nevskite (bismuth monoselenide); HSE06 with spin-orbit coupling; band gap by HSE06 with spin-orbit coupling 0.00 eV; topological band gap by HSE06 0.00 eV